{"compound": "TiNiGe", "space_group": "Pnma", "method": "PET-OMat-S (machine-learned potential)", "unit cell volume [Å³]": 168.0, "number of formula units Z": 4}
{"compound": "Sr2Mg4Bi3Sb", "space_group": "Amm2, orthorhombic", "method": "PET-OMAD-S (machine-learned potential)", "unit cell volume [Å³]": 595.0, "number of atoms in the cell": 20}
{"compound": "MnO2", "space_group": "Cmcm, orthorhombic", "method": "r2SCAN+U", "unit cell volume (Z = 8) [Å³]": 243.6}
{"compound": "KLaTi2O6", "space_group": "Imm2", "method": "r2SCAN", "unit cell volume (Z = 2) [Å³]": 238.5}
{"compound": "Y3Sn2Ge2", "space_group": "Cmcm, orthorhombic", "method": "PBEsol", "unit cell volume (Z = 4) [Å³]": 664.6}
{"compound": "CoC", "space_group": "P-3m1, trigonal", "method": "r2SCAN+rVV10", "unit cell volume (32 atoms) [Å³]": 305.0}
{"compound": "2-MnP4", "method": "HSE06", "unit cell volume [Å³]": 142.6, "number of atoms in the cell": 10, "volume per atom [Å³]": 14.26}
{"compound": "Mn2V3F10", "space_group": "C2/m, monoclinic", "method": "r2SCAN+U", "unit cell volume (Z = 2) [Å³]": 384.0}
{"compound": "HoNi4Au", "space_group": "F-43m, cubic", "method": "r2SCAN", "unit cell volume [Å³]": 327.6, "number of atoms in the cell": 24}
{"compound": "In3Se4", "space_group": "C2/m, monoclinic", "method": "r2SCAN", "unit cell volume (Z = 2) [Å³]": 369.1}
{"compound": "TaCu", "space_group": "P4/mmm, tetragonal", "method": "PBEsol", "unit cell volume (Z = 1) [Å³]": 28.85}
{"compound": "Ag2HgO2", "space_group": "C2/c, monoclinic", "method": "HSE06", "unit cell volume [Å³]": 384.6, "number of formula units Z": 4}
{"compound": "SrNiCuZn", "space_group": "R3m, rhombohedral", "method": "BLYP", "unit cell volume (hexagonal axes) [Å³]": 252.7, "number of atoms in the cell": 12, "volume per atom [Å³]": 21.06}
{"compound": "Hf4Sb3Te5", "space_group": "Pmm2, orthorhombic", "method": "r2SCAN", "unit cell volume (Z = 1) [Å³]": 309.6}
{"compound": "MnCu3Be4", "space_group": "Im-3m, cubic", "method": "r2SCAN", "unit cell volume (16 atoms) [Å³]": 156.6}
{"compound": "GeSnSTe", "space_group": "C2/m, monoclinic", "method": "r2SCAN", "unit cell volume [Å³]": 416.3, "number of atoms in the cell": 16}
{"compound": "PtNi3", "space_group": "Cmmm, orthorhombic", "method": "PBEsol", "unit cell volume [Å³]": 93.93, "number of formula units Z": 2}
{"compound": "In2AlSb3", "space_group": "Fmmm, orthorhombic", "method": "r2SCAN", "unit cell volume (24 atoms) [Å³]": 641.5}
{"compound": "Ba2Au3Al4As", "space_group": "P-4m2, tetragonal", "method": "r2SCAN", "unit cell volume (Z = 1) [Å³]": 227.3}
{"compound": "LiBr2", "space_group": "P-1, triclinic", "method": "r2SCAN", "unit cell volume [Å³]": 171.3, "number of atoms in the cell": 6}
{"compound": "ZrNbS3", "space_group": "P21/m, monoclinic", "method": "r2SCAN", "unit cell volume [Å³]": 197.6, "number of formula units Z": 2}
{"compound": "SrCaRu2Al2B", "space_group": "I4mm, tetragonal", "method": "r2SCAN", "unit cell volume (Z = 2) [Å³]": 289.1}
{"compound": "Sc2O3", "space_group": "R-3c, rhombohedral", "method": "PBEsol", "unit cell volume (hexagonal axes) [Å³]": 345.2, "number of atoms in the cell": 30}
{"compound": "La4Bi2O", "space_group": "I4/mmm, tetragonal", "method": "r2SCAN", "unit cell volume [Å³]": 422.4, "number of atoms in the cell": 14}